First-principles data

Compound	Space group	Functional	First-neighbor distance r(Ni–Zn) [Å]	Closest Ni–Ni contact distance [Å]	First-neighbor distance r(La–Ni) [Å]	First-neighbor distance r(La–Zn) [Å]
La3Ni7Zn2	R-3m	r2SCAN	2.47	2.53	2.96	2.99